orthorhombic InAl2B2N5 (Imm2), +1.5% uniaxial strain along [001]
functional: DFT-HSE06
calculated smallest valence-to-conduction band gap at the same k-point: 3.476 eV
E_strain: 2.355 meV per atom
uniaxial stress σ (positive in tension): 5.586 GPa

trigonal RbCrSnCl6 (P312)
functional: r2SCAN+U+rVV10 shifted to the HSE06 gap
direct absorption onset at α = 1 μm⁻¹: 2.82 eV
calculated absorption onset relative to the band gap: 0.08 eV
direct absorption onset at α = 10 μm⁻¹: 4.14 eV
direct-transition absorption coefficient α(589 nm): 0.00 per μm
ideal solar cell efficiency for a 0.5 μm thick absorber with direct absorption only: 1.9 %

orthorhombic Sr3In2P4 (Pnnm), V_{Sr}, site 4g at 0.29 0.2 0, in the growth that favours it most
functional: r2SCAN+rVV10 with HSE06 band edges
remark: further charges may be stable
E_f(q = -1, EF = E_VBM): 3.07 eV
E_f(q = -2, EF = E_VBM): 3.28 eV

cubic ZnAl5O8 (F-43m), wavelength: 633, thickness: 10
functional: DFT-PBEsol
633 nm reflectivity contrast between light polarizations: 0 points
redness minus yellowness (a* − b*): 20.8

TiMo2AlC2 (P63/mmc)
functional: DFT-r2SCAN
per-atom electron population of the occupied Ti(3d) states: 2.8
Ti 3d-band center vs. EF (occupied states): -3.86 eV
per-atom electron population of the occupied Mo(4d) states: 5.2
Mo 4d-band center vs. EF (occupied states): -3.42 eV
per-atom electron population of the occupied Al(3p) states: 2.1
Al 3p-band center vs. EF (occupied states): -3.78 eV

Sr3BiGaO6 (P21/c)
functional: DFT-r2SCAN
calculated bandgap energy: 2.54 eV

trigonal Ir4SO3Cl4 (P3m1)
functional: DFT (LDA)
remark: doubtful: it relaxed to a cell whose proportions differ from the given one's by over 8%
directionally averaged hole effective mass (harmonic mean): 1.309 m₀
E_mix (ref. IrSCl and IrOCl, both P3m1): 17.30 meV per atom

tetragonal LiSr2AgO4 (P4/mmm), +3% uniaxial strain along [001], other dimensions held
functional: DFT-HSE06
lowest optical phonon frequency at Γ (imaginary shown as negative): 79.84 1/cm

triclinic HfZr3O8 (P1), F_{O}, site 1a at 0.34 0.36 0.4
functional: r2SCAN with HSE06 band edges
number of unpaired electrons per defect of charge +1: 0.00
number of unpaired electrons per defect of charge 0: 1
number of unpaired electrons per defect of charge -1: 0.00

monoclinic Li2Nb4O11 (40-1) (C2/m), terminated by O over Li (out of LiO), a half-occupied layer of Nb, 2 O, O (out of LiO) and Nb
functional: r2SCAN+rVV10
occupied surface-state energy referenced to the valence band top: 0.78 eV
direction-averaged surface stress (tensile positive): 0.6 N/m

trigonal AlSbSiO6 (P312)
functional: r2SCAN+rVV10
formation energy from the elements: -2.43 eV atom⁻¹

orthorhombic HfBeSi (Pmmm)
functional: optB86b-vdW
magnetic moment: 0.00 μB/atom

scheelite YLF, at 300 K
functional: DFT-r2SCAN
upper cut-off frequency enclosing 50% of the integrated spectral thermal conductivity κ(ω) for 100 nm grains: 76 1/cm
upper cut-off frequency enclosing 90% of the integrated spectral thermal conductivity κ(ω) for 100 nm grains: 266 1/cm

mohite (dicopper tin trisulfide), n-type conduction
functional: HSE06+SOC
Seebeck coefficient (1e+18 cm⁻³ doping, 600 K): -323 μV K⁻¹
Seebeck coefficient (1e+19 cm⁻³ doping, 600 K): -155 μV K⁻¹
Seebeck coefficient (1e+20 cm⁻³ doping, 600 K): -63 μV K⁻¹

monoclinic CaBiO3 (P2_1/c)
functional: DFT-r2SCAN
E_above_hull: 20 meV per atom
atomization energy per atom: 4.57 eV atom⁻¹
ρ_calc: 6.87 g cm⁻³
heat of formation with spin-orbit effects included: -1.899 eV atom⁻¹

trigonal BaPdTeO6 (P312), Te_{i}
functional: r2SCAN with HSE06 band edges
remark: further charges may be stable
transition level (4+/3+) above Ev: 0.99 eV
transition level (4+/3+) below Ec: 2.32 eV
triple donor level (3+/2+) above Ev: 1.23 eV
triple donor level (3+/2+) below Ec: 2.09 eV
double donor level (2+/+) above Ev: 1.58 eV